Computed values

Formula, Symmetry, Method, Result
CdSiO3, P21/c, r2SCAN meta-GGA, conduction-band density-of-states effective mass 0.39 m₀; effective DOS N_c (T = 300 K) 6.2e+18 per cm³; energy offset of the second conduction band from the first 0.79 eV; m_h 12 m₀; valence band DOS mass 9.5 m₀; effective density of states in the valence band at 300 K 7.3e+20 per cm³
trigonal RbW2MoO8, "P-3m1, No. 164", r2SCAN+U, conduction-band density-of-states effective mass 3.4 m₀; effective DOS N_c (T = 300 K) 1.6e+20 per cm³; gap to the next-higher conduction band in the same spin channel 0.13 eV; m_h 3.1 m₀; valence band DOS mass 7.7 m₀; effective density of states in the valence band at 300 K 5.4e+20 per cm³
Sr2MnAs2, Cmc21, r2SCAN+rVV10, conduction-band density-of-states effective mass 0.63 m₀; effective DOS N_c (T = 300 K) 1.3e+19 per cm³; gap to the next-higher conduction band in the same spin channel 0.25 eV; m_h 1.9 m₀; valence band DOS mass 2.1 m₀; effective density of states in the valence band at 300 K 7.7e+19 per cm³
orthorhombic Tl2InI3, "Immm, No. 71", r2SCAN+rVV10, conduction-band density-of-states effective mass 0.73 m₀; effective DOS N_c (T = 300 K) 1.6e+19 per cm³; energy offset of the second conduction band from the first 0.76 eV; m_h 0.39 m₀; valence band DOS mass 0.86 m₀; effective density of states in the valence band at 300 K 2e+19 per cm³
triclinic RbAs2Se4, "P-1, No. 2", r2SCAN+rVV10, conduction-band density-of-states effective mass 1.1 m₀; effective DOS N_c (T = 300 K) 2.9e+19 per cm³; energy offset of the second conduction band from the first 0.21 eV; m_h 1.1 m₀; valence band DOS mass 1.9 m₀; effective density of states in the valence band at 300 K 6.3e+19 per cm³
monoclinic Fr5ClF4, "C2/m, No. 12", r2SCAN+rVV10, conduction-band density-of-states effective mass 0.33 m₀; effective DOS N_c (T = 300 K) 4.8e+18 per cm³; energy offset of the second conduction band from the first 1.36 eV; m_h 12 m₀; valence band DOS mass 15 m₀; effective density of states in the valence band at 300 K 1.5e+21 per cm³
rhombohedral NaLi6BiO6, "R-3m, No. 166", r2SCAN meta-GGA, conduction-band density-of-states effective mass 0.52 m₀; effective DOS N_c (T = 300 K) 9.3e+18 per cm³; energy offset of the second conduction band from the first 3.53 eV; m_h 1.6 m₀; valence band DOS mass 5.8 m₀; effective density of states in the valence band at 300 K 3.5e+20 per cm³
hexagonal K2TiSi3O9, "P6_3/m, No. 176", r2SCAN meta-GGA, conduction-band density-of-states effective mass 16 m₀; effective DOS N_c (T = 300 K) 1.7e+21 per cm³; energy offset of the second conduction band from the first 0.00 eV; m_h 4.5 m₀; valence band DOS mass 8.6 m₀; effective density of states in the valence band at 300 K 6.3e+20 per cm³
monoclinic Li2Pb3NpS6, "C2/m, No. 12", r2SCAN meta-GGA, conduction-band density-of-states effective mass 9.5 m₀; effective DOS N_c (T = 300 K) 7.4e+20 per cm³; gap to the next-higher conduction band in the same spin channel 0.00 eV; m_h 1.0 m₀; valence band DOS mass 1.0 m₀; effective density of states in the valence band at 300 K 2.7e+19 per cm³
triclinic Sr2Ca6Mn7TiO24, "P1, No. 1", r2SCAN+U, conduction-band density-of-states effective mass 0.69 m₀; effective DOS N_c (T = 300 K) 1.4e+19 per cm³; gap to the next-higher conduction band in the same spin channel 0.31 eV; energy separation to the opposite-spin conduction band minimum 0.43 eV; m_h 4.0 m₀; valence band DOS mass 4.2 m₀
N2O3, P212121, r2SCAN+rVV10, conduction-band density-of-states effective mass 10 m₀; effective DOS N_c (T = 300 K) 8.5e+20 per cm³; energy offset of the second conduction band from the first 0.00 eV; m_h 5.6 m₀; valence band DOS mass 9.1 m₀; effective density of states in the valence band at 300 K 6.9e+20 per cm³
triclinic C17H14N2O, "P-1, No. 2", r2SCAN+rVV10, conduction-band density-of-states effective mass 5.9 m₀; effective DOS N_c (T = 300 K) 3.6e+20 per cm³; energy offset of the second conduction band from the first 0.02 eV; m_h 16 m₀; valence band DOS mass 9.5 m₀; effective density of states in the valence band at 300 K 7.3e+20 per cm³
PbFCl-type CaHCl, P4/nmm, r2SCAN meta-GGA, conduction-band density-of-states effective mass 0.70 m₀; effective DOS N_c (T = 300 K) 1.5e+19 per cm³; energy offset of the second conduction band from the first 1.06 eV; m_h 5.6 m₀; valence band DOS mass 8.1 m₀; effective density of states in the valence band at 300 K 5.7e+20 per cm³
cubic LiCaIrH6, "F-43m, No. 216", r2SCAN meta-GGA, conduction-band density-of-states effective mass 1.1 m₀; effective DOS N_c (T = 300 K) 2.8e+19 per cm³; energy offset of the second conduction band from the first 2.78 eV; m_h 18 m₀; splitting of the top two valence bands 0.00 eV
NaTlZrCl6, P-31c, r2SCAN+rVV10, conduction-band density-of-states effective mass 3.3 m₀; effective DOS N_c (T = 300 K) 1.5e+20 per cm³; energy offset of the second conduction band from the first 0.10 eV; m_h 0.86 m₀; valence band DOS mass 0.83 m₀; effective density of states in the valence band at 300 K 1.9e+19 per cm³
cubic YAg3Co4O12, "Im-3, No. 204", r2SCAN+U, conduction-band density-of-states effective mass 5.5 m₀; effective DOS N_c (T = 300 K) 3.2e+20 per cm³; energy offset of the second conduction band from the first 0.00 eV; m_h 11 m₀; valence band DOS mass 20 m₀; effective density of states in the valence band at 300 K 2.3e+21 per cm³